Compound; Symmetry; System; Theory; Remark; Result; experiment
CaZnSiGeN4; I-4; +2% biaxial strain in the (001) plane, other dimensions held; DFT-HSE06; -; "calculated minimum vertical band gap 3.607 eV; strain energy per atom 10.47 meV/atom; average in-plane stress (σxx + σyy)/2 (tensile > 0) 7.110 GPa"; -
Cs2RbGaOS2; P21/c; (011) surface; DFT-r2SCAN; -; surface IP 3.12 eV; -
MoxW1−xSe2 (x = 0.25)/WS2 heterobilayer; -; -; r2SCAN+rVV10 with HSE06 band edges; -; electron barrier from WS2 into Mo0.25W0.75Se2 0.191 eV; -
SrGaSiH; P3m1; (11-20) slab, 4.2 Å film; HSE12; doubtful: it includes the strain energy of another functional's geometry; surface energy γ 0.85 J m-2; -
Zr3Ni2PdZn3 intermetallic; P-62m; -; DFT-r2SCAN; -; atomic volume 16.0 Å³ per atom; -
CoIr2Zn; R3m; -; DFT-r2SCAN; -; "ε1 at 633 nm -9.2; ε2 at 633 nm 29"; -
CdGaPS; R3m; O atom occupying a P lattice site; r2SCAN with HSE06 band edges; -; "(+1/-1) CTL above the VBM 1.49 eV; (+1/-1) CTL below the CBM 0.64 eV"; -
Al4Ga2SbAs5; R3; -; DFT-PBEsol; -; compression modulus 67 GPa; -
C4H7LiO6; P21/c; -; r2SCAN+rVV10; -; average electron effective mass 7.70 m_e; -
Y2Rh4GaSi3 (yttrium rhodium gallium silicide); P-4m2; -; DFT-r2SCAN; -; resistivity–mean free path product along the worst axis 31.8 ×10⁻¹⁶ Ω m²; -
Fe6Ga2Al intermetallic; C2/m; -; r2SCAN+DMFT at 600 K with a fixed double counting; -; magnetic-ion contribution to the states at the poorer edge of the DMFT gap (0 if there is no gap or a wide band sets it) 0.00 %; -
Ba2AgGa4Sn3 intermetallic; P-4m2; -; DFT-r2SCAN; -; "imaginary part of the interband dielectric function at 3 eV 17; imaginary part of the interband dielectric function at 5 eV 5.7"; -
La2Pd3Pt9Sb2 (lanthanum palladium platinum antimonide); I4/mmm; -; MS1; -; calculated electronic band gap 0.00 eV; -
CaV2(PO4)3; C2; -; r2SCAN+U; -; "electron DOS effective mass 10 m_e; NC (300 K) 8e+20 cm^-3; energy separation to the next conduction band of the same spin 0.00 eV; DOS effective mass m*_DOS (holes) 15 m_e; hole effective density of states (Nv) at 300 K 1.5e+21 cm^-3; splitting between the top valence band and the next same-spin band 0.00 eV"; -
Ti3W2C4N; Pmma; (011) surface; RPBE; -; RPBE adsorption energy of N -0.65 eV; -
rock salt GaSb; -; -; HISS; -; "density of electronic states g(E) within roughly 0.2 eV on either side of the Fermi level 0.475 states/eV per atom; average Fermi velocity 12.80 10⁵ m/s"; -
MgGeF6; R-3; -; DFT-r2SCAN; -; "EFG Vzz (Mg) -0.133 ×10²¹ V/m²; EFG asymmetry parameter η at the Mg site 0.00; magnitude of CQ(Mg) 0.640 MHz; Mg NQR frequency ν_NQR (highest line) 0.192 MHz; EFG Vzz (Ge) -0.30 ×10²¹ V/m²; EFG asymmetry parameter η at the Ge site 0.00"; -
Ca2Ga intermetallic; Pnma; -; DFT-r2SCAN; -; "per-atom electron population of the occupied Ga(4s) states 1.7; normalized first moment of the occupied Ga 4s projected density of states about EF -5.69 eV; per-atom electron population of the occupied Ga(4p) states 3.5; normalized first moment of the occupied Ga 4p projected density of states about EF -0.96 eV"; -
CsPmGeBr6; P312; -; r2SCAN+rVV10; -; "in-plane electron effective mass m*ab 1.7 m_e; electron effective mass me* along the c direction 2.9 m_e"; -
Ag3InZrTe4; P-43m; -; r2SCAN+rVV10; -; atomic volume 33.9 Å³ per atom; -
CuSbSe3; Cmc21; -; r2SCAN+rVV10; -; "imaginary part of the interband dielectric function at 3 eV 8.0; imaginary part of the interband dielectric function at 5 eV 9.4"; -
LaIrSb (lanthanum iridium antimonide); P-62m; -; DFT-r2SCAN; -; "lightness in the CIE L*a*b* color space 74; colour parameter a* -2; CIELAB b* -3; chroma (C*ab) 3"; -
KCu2P (potassium copper phosphide); I41/amd; -; r2SCAN + spin-orbit coupling; -; r2SCAN band gap with spin-orbit coupling 0.80 eV; -
TaSi2/AlN (0001); -; -; DFT-r2SCAN; -; interfacial energy σ 2.50 J m-2; -
C6H16O4P2; P-1; -; r2SCAN+D3(BJ); -; average electron effective mass 1.08 m_e; -
TiNb2Pt intermetallic; Ama2; -; DFT-r2SCAN; -; "shear modulus G 99.9 GPa; tensile modulus 258 GPa; Poisson ratio 0.29; mass per unit volume 10.6 g/cm3; bulk modulus 205 GPa; universal anisotropy index A^U 0.36"; -
N; P-1; -; G0W0+BSE; -; "exciton binding energy (lowest direct state) 6.020 eV; lowest dipole-allowed exciton energy 12.03 eV; RI at 589 nm (incl. excitons) 1.303"; N2 (solid): refractive index = 1.22 (at 488 nm, 60 K)
defect chalcopyrite ZnGa2Te4; I-4; -; DFT-PBEsol; -; heat of formation -0.33 eV/atom; -
Ag3AuF12 (silver gold fluoride); P-1; -; DFT-HSE06; -; "optical permittivity ε_opt 4.35; optical refractive index 2.09; Δn 0.447; below-gap reflectance 0.124; electronic polarisability 29.0 Å³ per formula unit"; -
Ag5Al4 intermetallic; P63/mcm; -; DFT-PBEsol; -; "density of electronic states g(E) within roughly 0.4 eV on either side of the Fermi level 0.300 states/eV per atom; structural energy difference relative to the P-1 form 65.48 meV/atom"; -
K3Ca2UO6 (potassium calcium uranium oxide); C2/m; -; DFT-HSE06; -; highest U on-site moment magnitude within atom-centered spheres 0.89 μ_B; -
InNiO3 (indium nickel oxide); R3c; (11-20) slab, 10.4 Å film; PBEsol+U; -; magnetization M 0.20 μ_B/atom; -